Computed values

crystal & space group & method & remark & result \\
\hline
Hf₅TaNbC₃ & P3m1 & MACE-MPA-0 (machine-learned potential) & - & volume of the conventional unit cell (10 atoms) 164.7 Å³ \\
Cd₄S₂SeTe & P3m1 & DFT-LDA & - & volume of the conventional unit cell 213.1 Å³; number of atoms in the cell 8; volume per atom 26.64 Å³ \\
Na2Li2BaP2 & R-3m & r2SCAN meta-GGA & - & volume of the conventional unit cell (hexagonal axes, 21 atoms) 469.8 Å³; volume per atom 22.37 Å³ \\
Be3N2 & Ia-3 & r2SCAN meta-GGA & - & volume of the conventional unit cell 534.4 Å³; number of atoms in the cell 80; volume per atom 6.680 Å³ \\
MgMn3Ni3Rh & R-3m & r2SCAN meta-GGA & - & volume of the conventional unit cell (hexagonal axes, 24 atoms) 312.5 Å³; volume per atom 13.02 Å³ \\
YFeB₂O₆ & R3̄ & PET-OMat-S (machine-learned potential) & not the ground state & volume of the conventional unit cell (hexagonal axes) 318.6 Å³; number of formula units Z 3; volume per atom 10.62 Å³ \\
Mo3InTe3 & P63/m & DFT-LDA & - & volume of the conventional unit cell (14 atoms) 339.5 Å³; volume per atom 24.25 Å³ \\
tetraiodomethane & I4̄2m & rev-vdW-DF2 & - & volume of the conventional unit cell (Z = 2) 359.3 Å³ \\